First-principles data

Within PBEsol, Mn12Al3Ga in Im-3m is found to have a volume of the conventional unit cell of 370.3 Å³, a number of formula units Z of 2 and a volume per atom of 11.57 Å³.
C10H4Ba2O9 in C2/c was studied in r²SCAN+rVV10, where its volume of the conventional unit cell (Z = 4) equals 1106 Å³.
HfV2O6 in C2/m was studied in PBEsol, where its volume of the conventional unit cell (18 atoms) equals 246.3 Å³ and its volume per atom equals 13.68 Å³.
Within r²SCAN, SrMgIr2Ga2 in P-3m1 is found to have a volume of the conventional unit cell of 117.6 Å³ and a number of formula units Z of 1.
Within r²SCAN+rVV10, RbSm2CuS4 in Cmcm is found to have a volume of the conventional unit cell (32 atoms) of 771.5 Å³.
Within r²SCAN, Li3Mg2TaO6 in C2/m is found to have a volume of the conventional unit cell (Z = 2) of 225.4 Å³ and a volume per atom of 9.390 Å³.
ScGeBiTe4 in R3m was studied in rev-vdW-DF2, where its volume of the conventional unit cell (hexagonal axes) equals 641.2 Å³ and its number of atoms in the cell equals 21.
Within r²SCAN, Ti3Co4As4 in Pm is found to have a volume of the conventional unit cell of 157.4 Å³ and a number of atoms in the cell of 11.
W2Ag in P-3m1 was studied in LDA, where its volume of the conventional unit cell equals 46.96 Å³ and its number of atoms in the cell equals 3.
Within LDA, MgCdZnO3 in P21/m is found to have a volume of the conventional unit cell (Z = 2) of 126.3 Å³.
Within r²SCAN+SOC, ScPt5Si in P4/mmm is found to have a volume of the conventional unit cell (7 atoms) of 109.2 Å³.
HfGe in P63/mmc was studied in SevenNet-0 (machine-learned potential) (remark: doubtful: it relaxed to a cell whose proportions differ from the given one's by over 8%), where its volume of the conventional unit cell equals 80.67 Å³, its number of formula units Z equals 2 and its volume per atom equals 20.17 Å³.